DFT results

* Hf₄MnN₅ [I4/m]: r²SCAN convex hull distance ΔE_hull 21 meV atom⁻¹, cohesive energy per atom 6.94 eV per atom, N(E_F) 0.19 per eV per atom, unrenormalised electronic heat capacity coefficient 4.4 mJ/(mol K²), crystal density 12.17 g/cm^3, ΔH_f (incl. SOC) -1.675 eV per atom
* CuRh₉Ti₂ [P4/mmm]: r²SCAN convex hull distance ΔE_hull 22 meV atom⁻¹, cohesive energy per atom 5.62 eV per atom, N(E_F) 0.80 per eV per atom, unrenormalised electronic heat capacity coefficient 22.6 mJ/(mol K²), crystal density 10.94 g/cm^3
* Fe₄Ni₁₅Ta [P4/mmm]: r²SCAN convex hull distance ΔE_hull 16 meV atom⁻¹, cohesive energy per atom 4.98 eV per atom, N(E_F) 0.56 per eV per atom, unrenormalised electronic heat capacity coefficient 26.6 mJ/(mol K²), crystal density 9.61 g/cm^3, ΔH_f (incl. SOC) -0.156 eV per atom
* Co₂IrNiSe₈ [P2/m]: r²SCAN convex hull distance ΔE_hull 15 meV atom⁻¹, cohesive energy per atom 3.79 eV per atom, N(E_F) 0.23 per eV per atom, unrenormalised electronic heat capacity coefficient 6.4 mJ/(mol K²), crystal density 7.56 g/cm^3, ΔH_f (incl. SOC) -0.336 eV per atom
* Fe₄Ni₁₅Pt [P4/mmm]: r²SCAN convex hull distance ΔE_hull 13 meV atom⁻¹, cohesive energy per atom 4.82 eV per atom, N(E_F) 0.71 per eV per atom, unrenormalised electronic heat capacity coefficient 33.6 mJ/(mol K²), crystal density 9.75 g/cm^3, ΔH_f (incl. SOC) -0.114 eV per atom
* Al₂Co₃Zr [P4/mmm]: r²SCAN convex hull distance ΔE_hull 139 meV atom⁻¹, cohesive energy per atom 4.89 eV per atom, N(E_F) 0.38 per eV per atom, unrenormalised electronic heat capacity coefficient 5.34 mJ/(mol K²), crystal density 6.77 g/cm^3
* F₆Hg₂K [C2/m]: r²SCAN+rVV10 convex hull distance ΔE_hull 83 meV atom⁻¹, cohesive energy per atom 2.64 eV per atom, N(E_F) 0.29 per eV per atom, unrenormalised electronic heat capacity coefficient 6.21 mJ/(mol K²), crystal density 5.44 g/cm^3, ΔH_f (incl. SOC) -1.785 eV per atom
* Ra3Tc2O9 [R-3m]: r²SCAN convex hull distance ΔE_hull 0.0 meV atom⁻¹, cohesive energy per atom 5.33 eV per atom, N(E_F) 0.31 per eV per atom, unrenormalised electronic heat capacity coefficient 10.2 mJ/(mol K²), crystal density 8.21 g/cm^3, ΔH_f (incl. SOC) -2.292 eV per atom
* SrMgRh4 [F-43m]: r²SCAN convex hull distance ΔE_hull 94 meV atom⁻¹, cohesive energy per atom 4.42 eV per atom, N(E_F) 1.11 per eV per atom, unrenormalised electronic heat capacity coefficient 15.66 mJ/(mol K²), crystal density 8.29 g/cm^3
* Al₂ScZr₂ [P4/mbm]: r²SCAN convex hull distance ΔE_hull 61 meV atom⁻¹, cohesive energy per atom 4.93 eV per atom, N(E_F) 1.09 per eV per atom, unrenormalised electronic heat capacity coefficient 12.80 mJ/(mol K²), crystal density 4.49 g/cm^3
* CaLa₂Si₂ [P4/mbm]: r²SCAN convex hull distance ΔE_hull 0.0 meV atom⁻¹, cohesive energy per atom 4.61 eV per atom, N(E_F) 0.34 per eV per atom, unrenormalised electronic heat capacity coefficient 4.00 mJ/(mol K²), crystal density 4.48 g/cm^3
* Pd₂₁Si₆Y₂ [Fm3̄m]: r²SCAN convex hull distance ΔE_hull 1 meV atom⁻¹, cohesive energy per atom 4.95 eV per atom, N(E_F) 0.47 per eV per atom, unrenormalised electronic heat capacity coefficient 31.9 mJ/(mol K²), crystal density 9.57 g/cm^3
* C₃Sn₂Ti₅ [R3̄m]: r²SCAN convex hull distance ΔE_hull 0.0 meV atom⁻¹, cohesive energy per atom 6.13 eV per atom, N(E_F) 0.33 per eV per atom, unrenormalised electronic heat capacity coefficient 7.9 mJ/(mol K²), crystal density 6.12 g/cm^3, ΔH_f (incl. SOC) -0.855 eV per atom
* CuNi₁₄Ru [Amm2]: r²SCAN convex hull distance ΔE_hull 63 meV atom⁻¹, cohesive energy per atom 4.65 eV per atom, N(E_F) 1.15 per eV per atom, unrenormalised electronic heat capacity coefficient 43.2 mJ/(mol K²), crystal density 9.43 g/cm^3
* ScRh4B4 [P42/nmc]: r²SCAN convex hull distance ΔE_hull 40 meV atom⁻¹, cohesive energy per atom 6.20 eV per atom, N(E_F) 0.48 per eV per atom, unrenormalised electronic heat capacity coefficient 10.08 mJ/(mol K²), crystal density 8.21 g/cm^3
* Cu₃MnSc₂ [P6₃/mmc]: r²SCAN convex hull distance ΔE_hull 40 meV atom⁻¹, cohesive energy per atom 4.02 eV per atom, N(E_F) 0.68 per eV per atom, unrenormalised electronic heat capacity coefficient 9.60 mJ/(mol K²), crystal density 6.02 g/cm^3